Calculated properties

monoclinic Ac5O12Pt2 in C2/m by DFT-r2SCAN (remark: the magnetic order is undecided) -> total magnetic moment per formula unit 1.00 μB
cubic CeSb in Fm-3m by optPBE-vdW (remark: other calculations of this phase find no net moment) -> total magnetic moment per formula unit 0.82 μB
monoclinic B2Mn5 in C2/c by DFT-HSE06 (remark: another spin order may be lower) -> magnetic moment 17.06 μB/formula unit
cubic Au2HfSc in Fm-3m by DFT-r2SCAN -> magnetic moment 0.00 μB/formula unit
CsMgBi in P4/nmm by DFT-r2SCAN -> net moment 0.00 μB/formula unit
monoclinic N36RhW18Zn17 in C2/m by r2SCANh (remark: the magnetic order is undecided) -> total magnetic moment 1.00 μB/formula unit
trigonal Fe3GaSi2 in P-3m1 by DFT-r2SCAN -> total spin moment 0.00 μB/formula unit
monoclinic Ag2AlInSe2Te2 in C2 by r2SCAN+rVV10 -> M_tot per f.u. 0.00 μ_B
rhombohedral Mn3Ti2Zr3 in R3m by DFT-r2SCAN -> net magnetic moment 0.90 μB/formula unit
Mg3NbO5 in P-1 by DFT-r2SCAN -> total magnetic moment 0.00 μB per formula unit
triclinic CO7SiY2 in P-1 by DFT-r2SCAN -> net magnetic moment 0.00 μB per formula unit
HgCoF8 in C2/m by r2SCAN+U -> M_tot per f.u. 3.0 μ_B
monoclinic Au2MnS3SiTe in Cm by DFT-HSE06 (remark: another spin order may be lower) -> net moment per formula unit 5.00 μB
CsTaSe3 in P63mc by r2SCAN+rVV10 -> total spin moment per formula unit 0.00 μB
rhombohedral O3W in R3 by r2SCAN+U -> total spin moment per formula unit 0.00 μB
Mg2SbN3 in C2/m by DFT-r2SCAN -> total spin moment 0.00 μB per formula unit
tetragonal Al2IrMg in P4_2/mnm by DFT-PBE -> magnetic moment 0.00 μB per formula unit
tetragonal Ge4O12Ti3Zr in I4mm by DFT-HSE06 -> net magnetic moment 0.00 μB per formula unit
orthorhombic CoMn2 in Fmmm by LDA (VWN) (remark: another spin order may be lower) -> M_tot per f.u. 3.01 μ_B
orthorhombic HO2Sc in Cmc2_1 by HSE06+D3 -> M_tot 0.00 μB per formula unit
tetragonal MgMn3O4 in P-4m2 by DFT-PBE -> total magnetic moment 0.00 μB per formula unit
CrPd4 in I4/m by DFT-r2SCAN (remark: not the ground state) -> net magnetic moment 3.53 μB/formula unit
hexagonal NiS by RPBE (remark: in its own antiferromagnetic order) -> total magnetic moment per formula unit 0.00 μB
cubic ScW2 in Fd-3m by DFT-PBE -> total magnetic moment 0.00 μB/formula unit
orthorhombic Al4As2CdS4 in C222 by r2SCAN+rVV10 -> magnetic moment per formula unit 0.00 μB
tetragonal Ba3GeO5 in I4/mcm by DFT-r2SCAN -> total spin moment 0.00 μB/formula unit
tetragonal Co5Ni4 in I4/mmm by DFT-r2SCAN -> total magnetic moment 11.82 μB per formula unit
orthorhombic Ho2SrTe4 in Pnma by r2SCAN+rVV10 (remark: 4f moments left out) -> magnetic moment per formula unit 0.00 μB
rhombohedral BiSbTi6 in R-3 by DFT-PBE -> total magnetic moment per formula unit 0.00 μB
rhombohedral CrO3V in R32 by PBE+U -> magnetic moment per formula unit 0.00 μB
α-Cr2Zr by vdW-DF3-opt2 -> total spin moment 0.00 μB/formula unit
K4Cr2O5 in C2/c by DFT-r2SCAN -> magnetic moment 0.00 μB/formula unit